compound & space group & case & theory & remark & γ_surf [J/m²] \\
\hline
LaPd3Se4 & Pm-3n & (211) surface & DFT (r2SCAN) & - & 0.67 \\
orthorhombic Os₃ReSc₂TaZr(011) surface & Pmm2 & - & DFT (r2SCAN) & - & 2.83 \\
K3Bi2(AsO4)3 & C2/c & (110) surface & DFT (r2SCAN) & - & 0.48 \\
rhombohedral CoFe₄Ni₂(10-10) surface & R-3m & - & DFT (r2SCAN) & - & 2.54 \\
monoclinic PtSr₂Zn(100) surface & P2₁/m & 11.5 Å thick & HISS & doubtful: it includes the strain energy of another functional's geometry & 0.50 \\
tetragonal GeSeTh(001) surface & I4/mmm & - & DFT (r2SCAN) & - & 0.41 \\
Fe7Co3Al10 & P2/m & (11-4) surface & DFT-PBEsol & - & 2.29 \\
orthorhombic AuCaIn₂(010) surface & Cmcm & 10.8 Å thick & DFT-PBEsol & - & 0.73 \\
LiNbFeSi & F-43m & (331) surface, no spin & DFT (r2SCAN) & may be polar & 2.17 \\
trigonal CaO₂Zn(11-20) surface & P3m1 & - & DFT (r2SCAN) & - & 0.77 \\
monoclinic AlNSc₂(001) surface & C2/c & - & DFT (r2SCAN) & - & 1.73 \\
SrPbHg6Ti8O24 & R-3 & (21-31) surface & DFT (r2SCAN) & - & 1.02 \\